First-principles data

According to r²SCAN+rVV10, TaOBr2Cl (space group C2/m) has an electron effective mass of 3.20 m_e.